According to LDA, YScAs2 (space group P4/mmm) has a volume of the unit cell (Z = 1) of 85.09 Å³.
According to MACE-MPA-0 (machine-learned potential), Ni5Ta (space group Cmmm) has a volume of the unit cell (Z = 2) of 143.2 Å³.
At the SCAN+rVV10 level, TaTi2Se4Te2 (space group P3m1) shows a volume of the unit cell of 222.2 Å³, a number of atoms in the cell of 9 and a volume per atom of 24.69 Å³.
According to GGA-PBEsol, As2GaIn4Sb3 (space group Cm) has a volume of the unit cell (20 atoms) of 615.0 Å³ and a volume per atom of 30.75 Å³.
At the GGA-PBEsol level, Ag2Au2Ca2GeSi3 (space group C2) shows a volume of the unit cell of 376.0 Å³ and a number of formula units Z of 2.
According to PET-OMat-S (machine-learned potential), MoNiP2 (space group P63/mmc) has a volume of the unit cell (8 atoms) of 108.3 Å³.
According to r²SCAN, Ta2NbCN2 (space group Imm2) has a volume of the unit cell of 280.0 Å³, a number of atoms in the cell of 24 and a volume per atom of 11.67 Å³.
According to r²SCAN, Al8Pt (space group I4/mmm) has a volume of the unit cell of 279.0 Å³, a number of formula units Z of 2 and a volume per atom of 15.50 Å³.
At the PET-OMAD-S (machine-learned potential) level, ScSi2V (space group Pmn21) shows a volume of the unit cell of 119.9 Å³, a number of formula units Z of 2 and a volume per atom of 14.99 Å³.
According to PET-MAD-S 1.6 (machine-learned potential), AgBr2Na (space group P4/mmm) has a volume of the unit cell of 100.3 Å³ and a number of formula units Z of 1.
At the GGA-PBEsol level, Co5Ga6 (space group Immm) shows a volume of the unit cell of 268.2 Å³ and a number of formula units Z of 2.
At the GGA-PBEsol level, AsIn2P (space group I-42d) shows a volume of the unit cell of 428.2 Å³, a number of atoms in the cell of 16 and a volume per atom of 26.76 Å³.
According to vdW-DF-cx, AlB2-type B2Zr has a volume of the unit cell of 30.57 Å³, a number of formula units Z of 1 and a volume per atom of 10.19 Å³.
At the PET-OMat-S (machine-learned potential) level, MoN6Nb5 (space group P-6m2) shows a volume of the unit cell of 129.4 Å³ and a number of formula units Z of 1.
At the PET-OMat-S (machine-learned potential) level, ZrWC (space group P3m1) shows a volume of the unit cell (Z = 1) of 43.38 Å³.
According to EAM (force field), Ti3Co2Cu (space group P4/mmm) has a volume of the unit cell (Z = 1) of 86.14 Å³ and a volume per atom of 14.36 Å³.